Computed values

r2SCAN meta-GGA gives Ag<sub>3</sub>YOCl<sub>4</sub> (P4/nmm) a magnetic moment per formula unit of 0.00 μB.